WIr on AlP(001) was studied in r2SCAN with HSE06 band edges (remark: this method failed its lab check), where its Ec − EF at the interface equals 0.83 eV and its EF − Ev at the interface equals 1.43 eV. Within r2SCAN+rVV10, Rb2CdGeCl6 (Fm-3m, #225) is found to have a Rb-site Vzz of 0.00 ×10²¹ V/m², a Cd-site Vzz of 0.00 ×10²¹ V/m², a Ge-site Vzz of 0.00 ×10²¹ V/m², a Cl-site Vzz of 12.1 ×10²¹ V/m², a Cl quadrupolar asymmetry parameter ηQ of 0.00 and an unsigned quadrupole coupling constant (QCC) of Cl of 23.9 MHz. K2ZnSiTe4 (I-42m, #121) was studied in r2SCAN+rVV10, where its valence-band separation Ev1 − Ev2 equals 0.00 eV. N on Te's site in AgAl3As2Te2 (P-4m2) was studied in r2SCAN+rVV10 with HSE06 band edges, where its E(0/1-) - E_VBM equals 0.09 eV and its E_CBM - E(0/1-) equals 1.44 eV. NbS2Cl2 (C2/m) (at 300 K) was studied in r2SCAN+rVV10, where its heat-carrier mean free path (median) equals 51 nm, its κ-weighted median phonon speed equals 3.0 km/s and its median relaxation time of heat-carrying phonons equals 15 ps. Within r2SCAN+D3(BJ), GaSbOS2 (P4/nmm) is found to have a lowest q = 0 optical phonon frequency ν_opt (minus sign if imaginary) of -127.1 cm^-1. Within r2SCAN+rVV10, BaMgTe2O7 (Ama2, #40) is found to have a computed electronic band gap of 2.78 eV. Within DFT-r2SCAN, wolframite-type indium tantalate is found to have a Fröhlich α (electrons) of 2.41, an electron-polaron binding energy Eb of 187 meV, an electron polaron effective mass of 1.8 m_e, a Fröhlich polaron coupling constant for holes of 3.34, a h⁺ polaron binding energy of 264 meV and a polaron-renormalized hole effective mass of 4.6 m_e. Within r2SCAN shifted to the HSE06 gap, LiBi3S5 (C2/m, #12) is found to have a long-wavelength limit of the optical refractive index n∞ of 3.34, a high-frequency dielectric constant ε∞ of 11.2, a refractive index at 589 nm of 4.13, an optical anisotropy Δn in the long-wavelength limit of 0.245, a Δn(589 nm) of 0.535 and a direct absorption edge (α = 1 μm⁻¹) of 1.92 eV. Within DFT-r2SCAN, LuNbS4 (I41/a, #88) (remark: doubtful) is found to have a static relative permittivity of 24.0. Within DFT-r2SCAN, KSb3S5 (P21/c) is found to have a high-frequency dielectric constant ε∞ of 7.83. Within DFT-r2SCAN, FeCo2PtN (P4/mmm, #123) is found to have a N(E) within ~0.2 eV of EF of 0.544 states/eV per atom, a spin polarization near the Fermi level of -70.06 % and a maximum spin magnetic moment on a single atom of 2.918 μB. Within DFT-r2SCAN, LaPtCuIn5 (Imm2, #44) is found to have a number of 5d electrons per lanthanum atom in filled states of 2.0, an occupied La 5d band center relative to the Fermi level of -2.35 eV, a number of 4f electrons per lanthanum atom in filled states of 0.2, an occupied La 4f band center relative to the Fermi level of -1.49 eV, a number of 5d electrons per platinum atom in filled states of 9.0 and an occupied Pt 5d band center relative to the Fermi level of -3.67 eV. Within DFT-HSE06, KBa4(BO3)3 (Ama2, #40) is found to have a computed electronic band gap of 5.47 eV. Within DFT-r2SCAN, Cu3Ga (I4/mmm) is found to have an incompressibility of 149 GPa. Ga5P3Te2S (Pmm2, #25) was studied in DFT-r2SCAN, where its mean polar LO phonon energy equals 32 meV. Within DFT-r2SCAN, RhSbP (P21/c) (at 300 K) is found to have a heat-carrier mean free path (median) of 150 nm, a κ-weighted median phonon speed of 3.1 km/s and a median relaxation time of heat-carrying phonons of 42 ps. Within DFT-r2SCAN, CaAg8Al4 (I4/mmm) is found to have an unsigned quadrupole coupling constant (QCC) of Al of 2.61 MHz and a highest-frequency Al NQR line of 0.780 MHz. Within r2SCAN+rVV10, amorphous Zn-doped SiO2 (18 cation % Zn) (remark: a learned potential made the glass) is found to have an average Born effective charge of O of -1.63 e, an average Born effective charge of Si of 3.23 e and an average Born effective charge of Zn of 1.92 e. C17H11NO (P-1, #2) was studied in r2SCAN+rVV10 shifted to the HSE06 gap, where its index of refraction at 589 nm along a principal axis tilted 26° from a equals 1.54, its refractive index (589 nm, 10° from c) equals 2.17 and its index of refraction at 41° to the b-axis for a wavelength of 589 nm equals 2.45. Within r2SCAN+rVV10 with HSE06 band edges, the point defect Ba(Mg) in BaMg2Sb2 (P-3m1, #164) (Δμ at the growth limit of lowest defect ΔHf) is found to have a midgap formation energy of 1.62 eV. a gadolinium hexaboride/Ga2AsSb(001) Schottky contact was studied in r2SCAN with HSE06 band edges (remark: this method failed its lab check; 4f levels left out), where its Ec − EF at the interface equals 0.05 eV and its EF − Ev at the interface equals 0.36 eV. Within DFT-r2SCAN, HfAuSi (C2/m, #12) is found to have a shear modulus of 61.8 GPa, an E of 165 GPa, a Poisson's ratio σ of 0.33, a volumetric mass density of 13.1 g/cc, a B of 164 GPa and a universal anisotropy index A^U of 0.25. Interstitial Rb in Rb2Na3ReO6 (C2/m) was studied in r2SCAN with HSE06 band edges (remark: further charges may be stable), where its number of unpaired electrons (q = +1) equals 0.00 and its number of unpaired electrons (q = 0) equals 1.